Simulation summary

- NiV3S6 (P-1): r2SCAN magnetisation 0.21 T, spin polarisation at Fermi level 100 %
- ordered Zn2Ga2.5Al0.5 (P-1): r2SCAN elastic constant (C11) 103 GPa, elastic constant (C12) 55.1 GPa, elastic constant (C13) 51.9 GPa, elastic constant (C22) 90.6 GPa, elastic constant (C23) 52.2 GPa, elastic constant (C33) 109 GPa
- WMoNiAl (F-43m): MACE-MPA-0 (machine-learned potential) lowest optical phonon at the zone centre (negative if imaginary) 57.36 cm⁻¹
- Y2Re3Si5 (P4/mnc): r2SCAN mean energy of a set of vacancies 2.10 eV
- barium orthovanadate (R-3m), -1.5% biaxial strain in the (0001) plane, other dimensions held: r2SCAN (remark: without LO-TO splitting) top optical phonon 879 cm⁻¹
- C6H8Cl2N2Ni (P2/c): r2SCAN+rVV10 mean distance from the Ni site to its 2 nearest neighbours 1.894 Å
- ordered ZnGa0.5Al0.5 (C2/m), +2.4% biaxial strain in the (001) plane: HSE06 theoretical band gap 0.0 eV
- KTlO2 (R-3m), electron transport: HSE06 + spin-orbit coupling Seebeck coefficient at 900 K (doping 1e+18 per cm³) -495 μV/K, Seebeck coefficient at 900 K (doping 1e+19 per cm³) -300 μV/K, Seebeck coefficient at 900 K (doping 1e+20 per cm³) -127 μV/K
- La2PdIrO6 (P21/c): r2SCAN density 8.56 g/cm³, energy above competing phases 101 meV/atom, cohesive energy 5.82 eV/atom
- MnNb2Te6 (C2/m): r2SCAN+rVV10 largest atomic moment 3.50 μB, magnetisation 0.00 T, size of the spin polarisation at Fermi level 0.00 %, lead of parallel spins over the best other order -5 meV per magnetic atom
- ordered Sr0.625Ca0.375Te (R-3m), at 600 K: r2SCAN+rVV10 lattice thermal conductivity (a) 2.7 W/(m K), lattice thermal conductivity (b) 2.7 W/(m K), lattice thermal conductivity (c) 3.1 W/(m K)
- Sr2RhIr (Cm): r2SCAN+rVV10 density 5.98 g/cm³